Simulation summary

r2SCAN+D4 predicts that NbTaNF7 (P21, no. 4) has a unit cell volume (Z = 2) of 351.0 Å³ and a volume per atom of 17.55 Å³.

r2SCAN+rVV10 gives VMnRuZn (F-43m) (remark: doubtful) a unit cell volume (16 atoms) of 211.0 Å³ and a volume per atom of 13.19 Å³.

r2SCAN gives Ga5La3O12 (P1, no. 1) a unit cell volume (20 atoms) of 243.0 Å³ and a volume per atom of 12.15 Å³.

MACE-MPA-0 (machine-learned potential) predicts that LuCaBaAsO6 (P42/mmc, no. 131) has a unit cell volume of 262.2 Å³ and a number of formula units Z of 2.

r2SCAN+rVV10 gives AgS16AsF6 (C2/c, no. 15) a unit cell volume of 1997 Å³ and a number of formula units Z of 4.

r2SCAN gives FeZr2Sc (Imm2, no. 44) a unit cell volume of 158.7 Å³ and a number of formula units Z of 2.

r2SCAN+rVV10 predicts that Cd2MgS3 (Imm2, no. 44) has a unit cell volume (Z = 2) of 289.6 Å³.

PBE predicts that hcp Cd has a unit cell volume of 45.77 Å³ and a number of atoms in the cell of 2.

r2SCAN+rVV10 gives CsAgI2 (I4/mcm) a unit cell volume (Z = 4) of 616.3 Å³.

r2SCAN+SOC predicts that PbCd2SeTe2 (P3m1) has a unit cell volume of 437.6 Å³, a number of formula units Z of 2 and a volume per atom of 36.47 Å³.

MEAM (force field) predicts that FeMn (P-6m2, no. 187) has a unit cell volume of 24.08 Å³ and a number of formula units Z of 1.

r2SCAN predicts that NbBiO4 (P-1, no. 2) has a unit cell volume of 330.0 Å³ and a number of atoms in the cell of 24.